Calculated properties

Q: What does r²SCAN give for Sc2Fe3Sn [P6_3/mmc]?
A: The DOS at the Fermi level (SOC included) is 0.36 per eV per atom.

Task: estimate the r²SCAN result for Ni2Pt5Ga [Pbam].
Answer: DOS at the Fermi level (SOC included) 0.67 per eV per atom

Q: What does r²SCAN give for HfCo5P2 [Immm]?
A: The DOS at the Fermi level (SOC included) is 0.51 per eV per atom and the SOC-corrected cohesive energy is 4.99 eV per atom.

Task: estimate the r²SCAN result for Lu5Pb3 [P6_3/mcm].
Answer: DOS at the Fermi level (SOC included) 0.50 per eV per atom

Q: What does r²SCAN give for Eu3Os4Ge13 [Pm-3n]?
A: The DOS at the Fermi level (SOC included) is 0.56 per eV per atom.

Task: estimate the r²SCAN result for HfTiN2 [P63/mmc].
Answer: DOS at the Fermi level (SOC included) 0.03 per eV per atom and SOC-corrected cohesive energy 6.94 eV per atom

Q: What does r²SCAN give for ScZr2Au3 [Cmmm]?
A: The DOS at the Fermi level (SOC included) is 0.67 per eV per atom.

Q: What does r²SCAN give for BaSbTeO6 [P312]?
A: The DOS at the Fermi level (SOC included) is 0.32 per eV per atom.

Q: What does r²SCAN give for Ta4ZnGeC2 [P-6m2]?
A: The DOS at the Fermi level (SOC included) is 0.39 per eV per atom.

Q: What does r²SCAN give for LaPt4Bi [F-43m]?
A: The DOS at the Fermi level (SOC included) is 0.57 per eV per atom.

Task: estimate the r2SCAN+rVV10 result for CaCeI4 [P2/m].
Answer: DOS at the Fermi level (SOC included) 0.46 per eV per atom

Task: estimate the r²SCAN result for TaZnGa [Amm2].
Answer: DOS at the Fermi level (SOC included) 0.19 per eV per atom

Q: What does r²SCAN give for SrCaPtAu [F-43m]?
A: The DOS at the Fermi level (SOC included) is 0.53 per eV per atom.

Task: estimate the r²SCAN result for Mg9InBi2 [P4/mmm].
Answer: DOS at the Fermi level (SOC included) 0.33 per eV per atom

Task: estimate the r2SCAN+rVV10 result for MgNi2Bi4 [Cmcm].
Answer: DOS at the Fermi level (SOC included) 0.46 per eV per atom

Q: What does r²SCAN give for SnVO2 [R-3m]?
A: The DOS at the Fermi level (SOC included) is 0.23 per eV per atom.

Task: estimate the r²SCAN result for HfCu2Au2 [R-3m].
Answer: DOS at the Fermi level (SOC included) 0.46 per eV per atom

Task: estimate the r²SCAN result for BiSc6S4 [Cmcm].
Answer: DOS at the Fermi level (SOC included) 0.52 per eV per atom

Q: What does r²SCAN give for ordered PdSn0.5Si0.5 [Pmc2_1]?
A: The DOS at the Fermi level (SOC included) is 0.26 per eV per atom.

Q: What does r²SCAN give for EuPuN2 [R-3m]?
A: The DOS at the Fermi level (SOC included) is 1.12 per eV per atom.

Task: estimate the r²SCAN result for UNi2B2C [I4/mmm].
Answer: DOS at the Fermi level (SOC included) 0.80 per eV per atom

Task: estimate the r²SCAN result for Ir3Te4S2 [C2/m].
Answer: DOS at the Fermi level (SOC included) 0.17 per eV per atom